Simulation summary

Ti3Nb2C4 in #12, biaxially strained by -3.6% in the (010) plane, cell otherwise fixed; PET-OMat-S (machine-learned potential); strain-induced change in total energy 56.31 meV atom⁻¹; average in-plane stress (σxx + σyy)/2 (tensile > 0) -23.44 GPa